- FeNiNaF6 (#146): r2SCAN+U conventional cell volume (hexagonal axes, 27 atoms) 339.1 Å³, volume per atom 12.56 Å³
- Zr2SiP3 (#115): rev-vdW-DF2 volume of the conventional unit cell (6 atoms) 101.3 Å³, volume per atom 16.89 Å³
- BiAuS2 (P3121): r2SCAN+rVV10 unit cell volume 292.7 Å³, number of atoms in the cell 12, volume per atom 24.39 Å³
- ZrNBr (zirconium nitride bromide) (#59): PBE+D3(BJ) conventional cell volume 128.3 Å³, number of formula units Z 2, volume per atom 21.38 Å³